PET-OMat-S (machine-learned potential) predicts that O$_{6}$Sr$_{2}$TaZr (Fm-3m) has a volume per atom of 14 A^3/atom.
r²SCAN gives ScRuP (P-62m) a F$_{vib}$ including zero-point energy at 50 K of 44 meV/atom, a F$_{vib}$ including zero-point energy at 100 K of 41 meV/atom, a F$_{vib}$ including zero-point energy at 200 K of 29 meV/atom, a F$_{vib}$ including zero-point energy at 298 K of 6 meV/atom, a F$_{vib}$ including zero-point energy at 600 K of -103 meV/atom and a F$_{vib}$ including zero-point energy at 1000 K of -306 meV/atom.
r²SCAN gives Ca$_{6}$LaZn$_{2}$ (C2/m) a d ln M/d ln V of 2.25 and an inverse volume compressibility of 23.0 GPa.
HSE gives CdCuOS (P4/nmm) (-1.5% biaxial strain in the (100) plane) (remark: doubtful) a strain energy of 1.660 meV/atom.
r²SCAN predicts that HfMoN2 (Pmmn) has a D$_{calc}$ of 11.73 g/cm^3, a ΔE vs. competing phases of 96 meV/atom, a cohesive energy E$_{c}$ of 6.57 eV per atom and a total DOS at the Fermi energy of 0.13 per eV per atom.
r²SCAN+rVV10 predicts that BaBi$_{2}$Ca$_{2}$ (P-3m1) (T/K = 300) has a 3rd-order/2nd-order force ratio in percent for thermal displacements with classical statistics of 20, a four-phonon percentage of the total scattering rate of heat-carrying phonons of 12 and a tunnelling contribution as a percentage of thermal conductivity of 1.
r²SCAN+U predicts that Ga$_{4}$O$_{9}$V$_{2}$ (P-3c1) (T/K = 600) has a phonon frequency at which cumulative κ$_{lat}$ reaches 50% of the total of 82 cm⁻¹ and a phonon frequency at which cumulative κ$_{lat}$ reaches 90% of the total of 227 cm⁻¹.
r²SCAN+rVV10 predicts that Cl$_{10}$Mg$_{3}$Rb$_{4}$ (I4/mmm) has an electron effective mass of 0.45 mₑ.
r²SCAN+rVV10 gives Cl$_{9}$CsRb$_{2}$Sb$_{2}$ (P-3m1) (remark: has imaginary modes; without LO-TO splitting) a maximum zone-center phonon frequency (no LO-TO splitting) of 307 cm⁻¹.
r²SCAN predicts that In$_{3}$Li$_{3}$Pt$_{2}$ (R3m) has an optical reflectivity R at 450 nm of 34 %, an optical reflectivity R at 550 nm of 59 %, an optical reflectivity R at 633 nm of 81 % and an optical reflectivity R at 650 nm of 83 %.
r²SCANh gives O$_{16}$SiSn$_{7}$ (C2) a magnetic moment per atom of 0.0 Bohr magnetons per atom.
r²SCAN predicts that copper(II) hexafluorotitanate (I4/mmm) has a formation energy relative to the convex hull of 13 meV/atom, a cohesive energy E$_{c}$ of 4.69 eV per atom and a D$_{calc}$ of 3.21 g/cm^3.
PBEsol+D3(BJ) gives AgCl$_{4}$Cs$_{5}$ (I4/mmm) a theoretical bandgap of 1.2 eV.
r²SCAN gives CaY$_{2}$Zn$_{2}$ (P4/mbm) an enthalpy of formation of -0.2 eV per atom.
HSE gives C$_{6}$FeK$_{2}$MgN$_{6}$ (P2$_{1}$/c) a theoretical E$_{g}$^dir of 6.09 eV.
r²SCAN+rVV10 predicts that As$_{4}$In$_{2}$Sr$_{3}$ (C2/m) has an electron effective mass of 0.33 mₑ.
r²SCAN gives Cu$_{4}$NiS$_{4}$ (I-42m) an EFG tensor eigenvalue V$_{zz}$ for Ni of 0.28 ×10²¹ V/m², a η$_{Q}$(Ni) of 0.00, a magnitude of the Ni quadrupole coupling constant of 1.09 MHz, a highest zero-field quadrupole resonance frequency of the Ni nuclei of 0.543 MHz, an EFG tensor eigenvalue V$_{zz}$ for S of 4.50 ×10²¹ V/m² and a η$_{Q}$(S) of 0.15.
r²SCAN+U gives CsPu(PO4)2 (P-3) a formation energy relative to the convex hull of 45 meV/atom and a D$_{calc}$ of 4.50 g/cm^3.
r²SCAN predicts that Ba$_{4}$SSe$_{3}$ (Cmmm) (+2.4% biaxial strain parallel to (100), zero out-of-plane strain) has a lowest zone-center optical phonon frequency (negative if imaginary) of 56.08 cm⁻¹, a direction-averaged optical dielectric constant of 4.566 and a n$_{avg}$ (long-wavelength limit, mean over directions) of 2.137.
r²SCAN gives La$_{2}$Ni$_{5}$Sc$_{3}$ (P4/nmm) a D$_{calc}$ of 6.25 g/cm^3, a ΔE vs. competing phases of 69 meV/atom, a cohesive energy E$_{c}$ of 4.65 eV per atom and a total DOS at the Fermi energy of 0.87 per eV per atom.
r²SCAN+SOC gives the Pd$_{2}$Ta(0 1 0) surface (Immm) (5.8 Å slab) a workfunction of 4.4 eV.
r²SCAN+U gives Ca2HfMoO6 (P21/c) an elastic tensor component C$_{46}$ of -0.5 GPa.
r²SCAN predicts that BaCr$_{2}$O$_{4}$ (Pmmn) has a shear modulus of elasticity of 50 GPa and an E-modulus of 134 GPa.
r²SCAN with spin–orbit coupling predicts that Ra2CePdO6 (Fm-3m) has a valence-band spin splitting of 0.00 meV, a valence-band linear Rashba/Dresselhaus spin-splitting coefficient of 0.00 eV Å, a spin splitting Δ$_{CB}$ of 0.00 meV and a spin-splitting coefficient α for conduction electrons of 0.00 eV Å.
r²SCAN+rVV10 gives Rb$_{3}$Sc$_{3}$Te$_{8}$Th (R-3m) an average second-order on-site IFC of Rb atoms of 29 N/m, an average second-order on-site IFC of Sc atoms of 88 N/m, an average second-order on-site IFC of Th atoms of 143 N/m and an average second-order on-site IFC of Te atoms of 79 N/m.
r²SCAN+rVV10 predicts that C$_{8}$H$_{12}$ClN$_{3}$O (P-1) has a 2p-projected electron count per C site in the occupied bands of 2.7, an occupied C 2p band center relative to the valence band maximum of -5.24 eV, a 1s-projected electron count per H site in the occupied bands of 0.6, an occupied H 1s band center relative to the valence band maximum of -6.57 eV, a 2p-projected electron count per O site in the occupied bands of 4.2 and an occupied O 2p band center relative to the valence band maximum of -4.71 eV.
r²SCAN gives a disordered solid solution of (Mo$_{0.238}$Nb$_{0.762}$)$_{2}$C (P-31m) a volume per atom of 14 A^3/atom.
r²SCAN predicts that Fe$_{4}$NiPt$_{3}$ (C2/m) has a Fe spin moment magnitude (with SOC) of 3.20 μB, a Ni spin moment magnitude (with SOC) of 0.83 μB, a Pt spin moment magnitude (with SOC) of 0.40 μB and a total spin moment M$_{spin}$ with spin–orbit coupling (SOC) of 14.21 μB per formula unit.
r²SCAN predicts that Bi(IO3)3 (P21/c) has an electron effective mass of 0.79 mₑ.
r²SCAN predicts that Au$_{4}$CrZn$_{3}$ (R-3m) has a resistivity × MFP, worst axis of 20.4 ×10⁻¹⁶ Ω m².
HSE predicts that Li2BaMg2Ge2 (R-3m) has a theoretical bandgap of 0.0 eV.
r²SCAN predicts that IrRh$_{3}$Si$_{4}$Y$_{2}$ (P-4m2) has an imaginary part of the interband dielectric function at 3 eV of 9.7 and an imaginary part of the interband dielectric function at 5 eV of 7.6.